Within vdW-DF-C09, LiAgIn₂Te₄ (No. 82) is found to have a ΔH_f of -0.4 eV per atom.
Fe4CoPt2Ni (Amm2) was studied in WC (remark: doubtful: it includes the strain energy of another functional's geometry), where its ΔH_f equals -0.1 eV per atom.
Ti₂TcB₂ (No. 71) was studied in r2SCAN meta-GGA, where its ΔH_f equals -0.8 eV per atom.
iron diantimonide (No. 58) (treated as non-magnetic) was studied in r2SCAN meta-GGA, where its ΔH_f equals 0.1 eV per atom. As measured, FeSb2 (Pnnm) has a formation enthalpy of -15.1 kJ/mol, or -0.0522 eV/atom (298 K).